Calculated properties

At the r²SCAN+rVV10 level, YbSiBr6 in P-3 (remark: the magnetic order is undecided) shows a magnetic moment per formula unit of 0.4 μB. At the r²SCAN+rVV10 level, PbBi2 in P-3m1 shows a net magnetic moment of 0.00 μB/formula unit. According to r²SCAN+rVV10, P4S7 in P21/c has a net moment m per formula unit of 0.00 Bohr magnetons. At the r²SCAN+rVV10 level, Cu4O4TeS in P4/mmm (remark: the magnetic order is undecided) shows a magnetic moment per formula unit of 1.63 μB. According to HSE06, Y2VAu3 in R-3m (remark: another spin order may be lower) has a net magnetic moment of 4.46 μB/formula unit. According to r²SCAN, NiInCr4S8 in F-43m has a total magnetic moment of 0.00 μB per formula unit. According to PBE+D3, Ti3GeC2 in P63/mmc has a net magnetic moment of 0.00 μB per formula unit. According to v2-sregTM, BaMn2PAs in I4mm (remark: other calculations of this phase find no net moment) has a magnetic moment per formula unit of 3.27 μB. According to r²SCAN, Li13Pd3 in P4/m has a magnetic moment of 0.00 μB per formula unit. According to r²SCAN+U, LiCrTcO4 in C2221 has a magnetic moment of 0.00 μB per formula unit. According to HSE12, MnRh2Ga in Fm-3m (remark: other calculations of this phase find no net moment) has a net moment per formula unit of 4.94 μB. At the HSE06 level, Sc5Co4Ga in P4/mmm (remark: doubtful; other calculations of this phase find no net moment) shows a magnetic moment per formula unit of 1.46 μB. According to r²SCAN, LiCuMnF4 in Imma (remark: another spin order may be lower) has a total spin moment per formula unit of 5.00 μB. At the HSE06 level, LiCrS2 in C2/m shows a net magnetic moment of 0.00 μB/formula unit. At the r²SCAN level, Ba2Sr4La3W6N18 in Immm shows a magnetic moment per formula unit of 0.00 μB. According to HSE06, Ca4PtP2 in R-3m has a total spin moment of 0.00 μB per formula unit. According to r²SCAN, CoNi2ZnN in P4/mmm has a total magnetic moment of 1.76 μB per formula unit. According to r²SCAN, CeZr4S8 in R-3m has a magnetic moment of 0.00 μB per formula unit. At the r²SCAN+rVV10 level, Cd5SeS4 in I-4m2 shows a magnetic moment per formula unit of 0.00 μB. According to r²SCAN+U+rVV10, HoCoFeCl7 in C2 (remark: 4f moments left out; the magnetic order is undecided) has a net moment per formula unit of 0.00 μB. According to r²SCAN, LiSc2Mg3Pt2 in P-4m2 has a net moment of 0.00 μB/formula unit. According to r²SCAN+U+rVV10, MnAuI6 in C2/m has a magnetic moment per formula unit of 4.02 μB. At the r²SCAN+rVV10 level, CaCd2P2 in P-3m1 shows a total magnetic moment of 0.00 μB per formula unit. According to SOGGA, Rh4Co5 in I4/mmm has a total magnetic moment of 9.14 μB/formula unit.